Calculated properties

We ran r²SCAN on CrFe₂Zn (Cmmm) and found that its unscreened plasma energy of free electrons is 4.85 eV, its least unscreened plasma energy over polarisations is 4.02 eV, its lowest plasmon is 14.84 eV, its sunlight absorbed by an opaque piece is 38 %, its daylight through a 10 nm film is 18 % and its width of hyperbolic range is 0.00 eV.

We ran r²SCAN on YAgZn (P6₃/mmc) and found that its unscreened plasma energy of free electrons is 5.22 eV, its lowest plasmon is 12.24 eV, its plasmonic quality −ε1/ε2 at 633 nm is 1.3, its sunlight absorbed by an opaque piece is 31 %, its daylight through a 10 nm film is 46 % and its width of hyperbolic range is 0.00 eV.

When Cs₃Ag₂CaBr₉ (P3̄m1) is calculated with r2SCAN+rVV10, the unscreened plasma energy of free electrons is 1.00 eV, the least unscreened plasma energy over polarisations is 0.67 eV, the lowest plasmon is 1.41 eV, the width of clear window above plasmon is 0.00 eV, the sunlight absorbed by an opaque piece is 76 % and the daylight through a 10 nm film is 92 %.

We ran r²SCAN on SrIrN (P42/mmc) and found that its unscreened plasma energy of free electrons is 5.53 eV, its least unscreened plasma energy over polarisations is 1.25 eV, its lowest plasmon is 13.42 eV, its plasmonic quality −ε1/ε2 at 633 nm is 0.72 and its sunlight absorbed by an opaque piece is 41 %.

When Ca₂Mg₃Ag (P6₃/mmc) is calculated with r²SCAN, the unscreened plasma energy of free electrons is 4.51 eV, the lowest plasmon is 9.50 eV, the plasmonic quality −ε1/ε2 at 633 nm is 2.2, the sunlight absorbed by an opaque piece is 21 %, the daylight through a 10 nm film is 47 % and the width of hyperbolic range is 0.00 eV.

When Sr₂Pd₃P₃ (Immm) is calculated with r²SCAN, the unscreened plasma energy of free electrons is 3.14 eV, the least unscreened plasma energy over polarisations is 2.02 eV, the lowest plasmon is 14.82 eV, the sunlight absorbed by an opaque piece is 55 %, the daylight through a 10 nm film is 44 % and the width of hyperbolic range is 0.00 eV.

We ran r²SCAN on LaPd2Al9 (I41/amd) and found that its unscreened plasma energy of free electrons is 3.73 eV, its least unscreened plasma energy over polarisations is 3.09 eV, its lowest plasmon is 15.27 eV, its plasmonic quality −ε1/ε2 at 633 nm is 0.44, its sunlight absorbed by an opaque piece is 30 % and its daylight through a 10 nm film is 17 %.

We ran r²SCAN on Ba2SrCaPt (P4/mmm) and found that its unscreened plasma energy of free electrons is 2.74 eV, its plasmonic quality −ε1/ε2 at 633 nm is 1.2, its sunlight absorbed by an opaque piece is 44 %, its daylight through a 10 nm film is 62 % and its width of hyperbolic range is 0.00 eV.

We ran r²SCAN on K3Ag (Fm-3m) and found that its unscreened plasma energy of free electrons is 2.89 eV, its lowest plasmon is 4.43 eV, its width of clear window above plasmon is 0.70 eV, its plasmonic quality −ε1/ε2 at 633 nm is 2.9, its sunlight absorbed by an opaque piece is 33 % and its daylight through a 10 nm film is 77 %.

We ran r²SCAN on CaCu2Zn2 (I4/mmm) and found that its unscreened plasma energy of free electrons is 6.10 eV, its least unscreened plasma energy over polarisations is 4.72 eV, its lowest plasmon is 11.20 eV, its plasmonic quality −ε1/ε2 at 633 nm is 2.2, its sunlight absorbed by an opaque piece is 18 % and its daylight through a 10 nm film is 40 %.

When La₆Mg₂₃Ru (Fm3̄m) is calculated with r²SCAN, the unscreened plasma energy of free electrons is 1.97 eV, the lowest plasmon is 10.76 eV, the plasmonic quality −ε1/ε2 at 633 nm is 0.70, the sunlight absorbed by an opaque piece is 30 %, the daylight through a 10 nm film is 24 % and the mean interband ε2 from 800 to 2500 nm is 56.

When Ni₂InSn (Pmmn) is calculated with r²SCAN, the unscreened plasma energy of free electrons is 6.77 eV, the least unscreened plasma energy over polarisations is 5.29 eV, the lowest plasmon is 14.07 eV, the plasmonic quality −ε1/ε2 at 633 nm is 0.69, the sunlight absorbed by an opaque piece is 34 % and the daylight through a 10 nm film is 37 %.

We ran r²SCAN on ScAu₂ (I4/mmm) and found that its unscreened plasma energy of free electrons is 4.61 eV, its least unscreened plasma energy over polarisations is 4.17 eV, its lowest plasmon is 11.41 eV, its sunlight absorbed by an opaque piece is 51 %, its daylight through a 10 nm film is 20 % and its width of hyperbolic range is 0.00 eV.

When NbNi₁₂Ge₃ (P4/mmm) is calculated with r²SCAN, the unscreened plasma energy of free electrons is 2.08 eV, the least unscreened plasma energy over polarisations is 1.15 eV, the lowest plasmon is 18.01 eV, the plasmonic quality −ε1/ε2 at 633 nm is 0.42, the sunlight absorbed by an opaque piece is 36 % and the daylight through a 10 nm film is 18 %.

When NbRhAl (P6₃/mmc) is calculated with r²SCAN, the unscreened plasma energy of free electrons is 5.00 eV, the least unscreened plasma energy over polarisations is 4.02 eV, the lowest plasmon is 19.30 eV, the plasmonic quality −ε1/ε2 at 633 nm is 0.27, the sunlight absorbed by an opaque piece is 36 % and the daylight through a 10 nm film is 16 %.

When Au3InGa2 (P21/m) is calculated with r²SCAN, the unscreened plasma energy of free electrons is 6.42 eV, the least unscreened plasma energy over polarisations is 5.51 eV, the lowest plasmon is 11.25 eV, the plasmonic quality −ε1/ε2 at 633 nm is 0.81, the sunlight absorbed by an opaque piece is 23 % and the daylight through a 10 nm film is 20 %.

When NiTeSe (P3m1) is calculated with r2SCAN+rVV10, the unscreened plasma energy of free electrons is 4.55 eV, the least unscreened plasma energy over polarisations is 4.43 eV, the lowest plasmon is 19.47 eV, the plasmonic quality −ε1/ε2 at 633 nm is 0.43, the sunlight absorbed by an opaque piece is 35 % and the daylight through a 10 nm film is 22 %.

We ran r²SCAN on La2PdPt3Ga2 (P3m1) and found that its unscreened plasma energy of free electrons is 4.65 eV, its least unscreened plasma energy over polarisations is 3.66 eV, its lowest plasmon is 12.23 eV, its plasmonic quality −ε1/ε2 at 633 nm is 0.29, its sunlight absorbed by an opaque piece is 40 % and its daylight through a 10 nm film is 40 %.

We ran r²SCAN on Sc₆Sn₂Sb (P6̄2m) and found that its unscreened plasma energy of free electrons is 1.90 eV, its least unscreened plasma energy over polarisations is 1.57 eV, its lowest plasmon is 14.44 eV, its sunlight absorbed by an opaque piece is 53 %, its daylight through a 10 nm film is 32 % and its width of hyperbolic range is 0.00 eV.

We ran r²SCAN on SrAu₄Al₈Si (I4/mmm) and found that its unscreened plasma energy of free electrons is 4.36 eV, its least unscreened plasma energy over polarisations is 2.77 eV, its lowest plasmon is 14.94 eV, its plasmonic quality −ε1/ε2 at 633 nm is 0.02, its sunlight absorbed by an opaque piece is 39 % and its daylight through a 10 nm film is 44 %.

When CaCoRuAs₂ (I4̄m2) is calculated with r²SCAN, the unscreened plasma energy of free electrons is 3.76 eV, the least unscreened plasma energy over polarisations is 3.69 eV, the lowest plasmon is 18.96 eV, the plasmonic quality −ε1/ε2 at 633 nm is 0.02, the sunlight absorbed by an opaque piece is 48 % and the daylight through a 10 nm film is 28 %.

We ran r2SCAN+rVV10 on Y2SnP (R-3m) and found that its unscreened plasma energy of free electrons is 3.66 eV, its least unscreened plasma energy over polarisations is 2.27 eV, its lowest plasmon is 15.25 eV, its sunlight absorbed by an opaque piece is 50 %, its daylight through a 10 nm film is 40 % and its width of hyperbolic range is 0.00 eV.

When Nb3In (P4/mmm) is calculated with r²SCAN, the unscreened plasma energy of free electrons is 3.84 eV, the least unscreened plasma energy over polarisations is 3.06 eV, the lowest plasmon is 18.98 eV, the sunlight absorbed by an opaque piece is 41 %, the daylight through a 10 nm film is 15 % and the width of hyperbolic range is 0.00 eV.